Calculated properties

Calculations on Sr4S3O (Pm-3m) with PET-OMAD-S+D3(BJ) (machine-learned potential) (remark: doubtful: the cell and its end members may not have kept one structure) yield an alloy formation enthalpy from the Fm-3m parent compounds SrO and SrS of 163.0 meV/atom.